First-principles data

strontium lead telluride Sr3PbTe4 (Pmmm)
functional: PET-MAD-S 1.6 (machine-learned potential)
remark: without LO-TO splitting
ω_max(Γ): 138 cm-1

WV3S8 (P-6m2)
functional: rVV10
calculated band gap: 0.00 eV

Na2VO2(PO4) (P2_1/c)
functional: r2SCAN meta-GGA
∂Eg/∂p: -11.3 meV/GPa
calculated band gap volume deformation potential: 0.30 eV
calculated dE_g^dir/d ln V: 0.33 eV
modulus of hydrostatic compression: 26.8 GPa

niobium molybdenum oxide NbMo2O6 (P4_2nm)
functional: r2SCAN+U
formation energy relative to the convex hull: 10 meV per atom
ρ_calc: 5.94 g cm⁻³

rubidium gadolinium copper selenide RbGd2CuSe4 (Cmcm), evaluated at temperature T = 600 K
functional: r2SCAN+rVV10
κL ∥ a (within one 100 nm grain): 1.3 W/mK
grain-interior phonon thermal conductivity parallel to b at 100 nm grain size: 0.67 W/mK
lattice thermal conductivity κL of an individual 100 nm crystallite along the c axis: 0.75 W/mK

GaHf6N3 (P21/m)
functional: r2SCAN meta-GGA
partial DOS of Ga 4s states at EF per eV and Ga atom: 0.029
partial DOS of Ga 4p states at EF per eV and Ga atom: 0.27
partial DOS of Hf 5d states at EF per eV and Hf atom: 0.58
partial DOS of N 2p states at EF per eV and N atom: 0.074

Fm-3m LiF(100) on P63/mmc WS2(0001), fit 2
functional: r2SCAN+rVV10
interface separation energy: 0.303 J/m²
shortest interatomic distance across the interface: 2.87 Å
interface dipole Δ: -0.0515 eV

MoO3 (Pna21), Cl on O's site, site 4a at 0.2 0.29 0.46, in the growth that favours it most
functional: r2SCAN with HSE06 band edges
remark: further charges may be stable
ΔHf (EF = E_VBM + Eg/2): 0.73 eV

SrCa(CO3)2 (Pmc21), (100) surface, ending in O over SrCO, from the bulk band edges
functional: HSE06 hybrid DFT
surface EA: 1.29 eV

Ti4C2O (C2/m)
functional: r2SCAN meta-GGA
density of states at the Fermi level: 0.41 per eV per atom

MgIn2Ti(BO3)4 (P-1)
functional: HSE06 hybrid DFT
formation energy per atom: -2.45 eV/atom

calcium gold silicide Ca4Au5Si2 (P2/m)
functional: r2SCAN meta-GGA
maximum ρλ over the transport axes: 27.7 ×10⁻¹⁶ Ω m²

intermetallic TiV2Mn (Immm)
functional: r2SCAN meta-GGA
V/N: 13.2 Å^3/atom

intermetallic TaIrGa (P-62m)
functional: r2SCAN meta-GGA
average partial charge on tantalum by Bader partitioning: 1.30 e
average partial charge on iridium by Bader partitioning: -1.48 e
average partial charge on gallium by Bader partitioning: 0.18 e

Sc4S3 (Cmmm)
functional: r2SCAN meta-GGA
average self-force constant of Sc: 114 N/m
average self-force constant of S: 176 N/m

CaAg2Se4 (I41/a), at 4 GPa
functional: DFT (PBEsol)
V/N: 21.2 Å^3/atom

Cu2AlBS4 (Aem2)
functional: SevenNet-0 (machine-learned potential)
V/N: 16.5 Å^3/atom

magnesium nickel nitride Mg2Ni6N (Fm-3m)
functional: r2SCAN meta-GGA
total magnetic moment per atom: 0.09 μB per atom

Cu2HfTe2Se (C2/m), Fe atom occupying a Hf lattice site
functional: r2SCAN with HSE06 band edges
remark: further charges may be stable
unpaired electron count at charge -1: 5
unpaired electron count at charge -2: 4

Au6InAl (C2/m)
functional: r2SCAN meta-GGA
partial DOS of Au 5d states at EF per eV and Au atom: 0.089
partial DOS of In 5s states at EF per eV and In atom: 0.20
partial DOS of In 5p states at EF per eV and In atom: 0.37
partial DOS of Al 3p states at EF per eV and Al atom: 0.29

perovskite ScCrO3, evaluated at temperature T = 300 K
functional: r2SCAN+U
50% thermal conductivity accumulation frequency at 100 nm grain size: 122 cm-1
90% thermal conductivity accumulation frequency at 100 nm grain size: 376 cm-1

lanthanum bismuth sulfide LaBiS (P4/nmm)
functional: r2SCAN+rVV10
shear elastic modulus: 41.9 GPa
E-modulus: 104 GPa
Poisson's ratio σ: 0.25
ρ_calc: 7.59 g cm⁻³
modulus of hydrostatic compression: 68.1 GPa
Ranganathan–Ostoja-Starzewski anisotropy index: 0.66

lutetium cadmium selenide Lu2CdSe4 (Fd-3m)
functional: r2SCAN with spin–orbit coupling
spin-orbit split-off energy: 0.43 eV
valence-band spin splitting Δv: 0.00 meV
valence-band spin-splitting coefficient α: 0.00 eV Å
CB spin splitting: 0.00 meV
conduction-band spin-splitting coefficient α: 0.00 eV Å

ZrSe2 (I4/m)
functional: r2SCAN+rVV10
remark: elastically unstable
elastic modulus c16: -10.9 GPa